LaY3Al8 in P3m1 was studied in r2SCAN meta-GGA, where its G-modulus equals 60.1 GPa, its E-modulus equals 144 GPa, its Poisson's ratio equals 0.20, its density ρ equals 4.13 g/cm^3, its bulk modulus −V(∂P/∂V) equals 79.3 GPa and its A^U equals 0.09. Within r2SCAN+rVV10, MoPd2 in Immm is found to have a G-modulus of 110 GPa and an E-modulus of 287 GPa.